First-principles data

Within PBE+U, CdMnTiO₄ (Imma, no. 74) is found to have a conventional cell volume (Z = 4) of 358.4 Å³.
HfTiV₂O₈ (P2, no. 3) was studied in MACE-MPA-0 (machine-learned potential), where its conventional cell volume equals 147.9 Å³ and its number of atoms in the cell equals 12.
Within PBE+D3(BJ), vanadium diselenide (P3̄m1, no. 164) (remark: not the ground state) is found to have a conventional cell volume (Z = 1) of 56.41 Å³ and a volume per atom of 18.80 Å³.
La₂Ni₄P₃ (I4̄m2, no. 119) was studied in DFT-PBEsol, where its conventional cell volume equals 285.8 Å³ and its number of formula units Z equals 2.
SnRu₂Se₄ (Pc, no. 7) was studied in r2SCAN+rVV10, where its conventional cell volume equals 1352 Å³, its number of formula units Z equals 10 and its volume per atom equals 19.31 Å³.
Within DFT-PBEsol, Ge₅Si₃C₂ (R3m, no. 160) is found to have a conventional cell volume (hexagonal axes) of 518.1 Å³ and a number of formula units Z of 3.
Within vdW-DF2, tetragonal sodium thioantimonate (P4̄2₁c, no. 114) is found to have a conventional cell volume (16 atoms) of 400.5 Å³.
Within optB86b-vdW, HgC₂N₃ (P1̄, no. 2) is found to have a conventional cell volume (Z = 2) of 188.8 Å³.
Within DFT-r2SCAN, Zn2Y3InGe2N8 (C2) is found to have a conventional cell volume (32 atoms) of 460.5 Å³ and a volume per atom of 14.39 Å³.
MgCd₃F₈ (Immm, no. 71) was studied in PET-MAD-S 1.6 (machine-learned potential), where its conventional cell volume equals 338.0 Å³ and its number of formula units Z equals 2.
Within DFT-HSE06, magnesium orthovanadate (Cmce, no. 64) is found to have a conventional cell volume of 572.0 Å³ and a number of atoms in the cell of 52.
Cd₃ZnSe₄ (P4̄3m, no. 215) was studied in DFT-HSE06, where its conventional cell volume (8 atoms) equals 219.5 Å³.
Within DFT-r2SCAN, B3 zirconium carbide is found to have a conventional cell volume (8 atoms) of 131.7 Å³.
Within DFT-r2SCAN, Ga2PSb (Pmc21) is found to have a conventional cell volume of 193.8 Å³, a number of formula units Z of 2 and a volume per atom of 24.22 Å³.
Na₂BiInS₄ (P2/m, no. 10) was studied in DFT-HSE06, where its conventional cell volume (Z = 1) equals 180.2 Å³.
Within SCAN, B2 NbRu (Pm3̄m, no. 221) is found to have a conventional cell volume of 31.39 Å³ and a number of formula units Z of 1.